Simulation summary

TaVS5 (I4mm) | DFT (PBE) | volume of the unit cell (14 atoms) 447.1 Å³
Co2 Cu3 (R-3m, No. 166) | MEAM (force field) | volume of the unit cell (hexagonal axes, 15 atoms) 174.5 Å³ | volume per atom 11.63 Å³
wurtzite GaN (P63mc) | GFN1-xTB (tight binding) | volume of the unit cell (4 atoms) 51.84 Å³
Ge1 Se1 Te1 Tl2 (P2_1/m, No. 11) | DFT (r2SCAN) | volume of the unit cell (Z = 2) 317.6 Å³
Br6 Mn1 Pb1 Tl2 (R-3, No. 148) | r²SCAN+U+rVV10 | volume of the unit cell (hexagonal axes) 989.4 Å³ | number of formula units Z 3
B1 Fe1 (I4_1/amd, No. 141) | DFT (r2SCAN) | volume of the unit cell (16 atoms) 130.6 Å³
Mg2 Sr1 Zn1 (Cmcm, No. 63) | DFT (r2SCAN) | volume of the unit cell 428.2 Å³ | number of atoms in the cell 16
Ca2 O8 Zr3 (C2/m, No. 12) | DFT (r2SCAN) | volume of the unit cell 373.8 Å³ | number of formula units Z 2
Ru1 Si1 V1 (F-43m, No. 216) | SevenNet-l3i5 (machine-learned potential) | volume of the unit cell 183.9 Å³ | number of formula units Z 4 | volume per atom 15.33 Å³
Al1 Nb1 O6 Sr2 (P4/mmm, No. 123) | DFT (PBE) | volume of the unit cell 123.5 Å³ | number of atoms in the cell 10
MnFe (Cmcm) | DFT (PBEsol) | volume of the unit cell 161.8 Å³ | number of formula units Z 8
Fe4AlSi3 (P4/mmm) | LAK | volume of the unit cell 84.72 Å³ | number of formula units Z 1